Calculated properties

## B4UV (space group Pbam, no. 55)
r2SCAN results
remark: the magnetic order is undecided
total magnetic moment per formula unit: 2.0 μB

## AlGdO3 (space group R-3c, no. 167)
TASK results
remark: other calculations of this phase find no net moment
total magnetic moment per formula unit: 7.0 μB